We ran r2SCAN+rVV10 on monoclinic Rb<sub>3</sub>NpPu<sub>2</sub>S<sub>6</sub> (C2/m) and found that its E<sub>VBM</sub> − E<sub>VBM</sub>(opposite spin) is 2.01 eV and its energy separation between the spin-up and spin-down conduction band minima is 0.85 eV. When hexagonal CsUPo<sub>2</sub> (P6<sub>3</sub>/mmc) is calculated with r2SCAN+rVV10, the E<sub>VBM</sub> − E<sub>VBM</sub>(opposite spin) is 1.29 eV and the energy separation between the spin-up and spin-down conduction band minima is 0.42 eV. When monoclinic K<sub>3</sub>Np<sub>2</sub>PuS<sub>6</sub> (C2/m) is calculated with r2SCAN+rVV10, the E<sub>VBM</sub> − E<sub>VBM</sub>(opposite spin) is 2.12 eV and the energy separation between the spin-up and spin-down conduction band minima is 0.64 eV. When Ba4CrSn3O12 (Im-3m) is calculated with r2SCAN+U, the E<sub>VBM</sub> − E<sub>VBM</sub>(opposite spin) is 0.37 eV and the energy separation between the spin-up and spin-down conduction band minima is 1.72 eV. We ran r2SCAN+U on triclinic MnFe<sub>3</sub>V<sub>2</sub>(PO<sub>4</sub>)<sub>6</sub> (P1) and found that its E<sub>VBM</sub> − E<sub>VBM</sub>(opposite spin) is 0.26 eV and its energy separation between the spin-up and spin-down conduction band minima is 0.07 eV. We ran r2SCAN+U on monoclinic NaPu2F9 (#9) and found that its E<sub>VBM</sub> − E<sub>VBM</sub>(opposite spin) is 0.94 eV and its energy separation between the spin-up and spin-down conduction band minima is 1.01 eV. When monoclinic CaLaCrMoO<sub>6</sub> (Pc) is calculated with r2SCAN+U, the E<sub>VBM</sub> − E<sub>VBM</sub>(opposite spin) is 0.69 eV and the energy separation between the spin-up and spin-down conduction band minima is 0.45 eV. When triclinic Sr<sub>6</sub>V<sub>9</sub>O<sub>2</sub>S<sub>22</sub> (P-1) is calculated with r2SCAN, the E<sub>VBM</sub> − E<sub>VBM</sub>(opposite spin) is 0.27 eV and the energy separation between the spin-up and spin-down conduction band minima is 0.41 eV. We ran r2SCAN+rVV10 on Y2Ag2USe6 (P-1) and found that its E<sub>VBM</sub> − E<sub>VBM</sub>(opposite spin) is 0.45 eV and its energy separation between the spin-up and spin-down conduction band minima is 0.62 eV. We ran r2SCAN+U on tetragonal PbMn<sub>2</sub>F<sub>8</sub> (I-42m) and found that its E<sub>VBM</sub> − E<sub>VBM</sub>(opposite spin) is 1.35 eV and its energy separation between the spin-up and spin-down conduction band minima is 2.13 eV. We ran r2SCAN+U on monoclinic Al<sub>2</sub>PuCmO<sub>6</sub> (Cm) and found that its E<sub>VBM</sub> − E<sub>VBM</sub>(opposite spin) is 1.57 eV and its energy separation between the spin-up and spin-down conduction band minima is 0.84 eV. We ran r2SCAN on PbCuPuS3 (P21/m) and found that its E<sub>VBM</sub> − E<sub>VBM</sub>(opposite spin) is 0.83 eV and its energy separation between the spin-up and spin-down conduction band minima is 0.78 eV.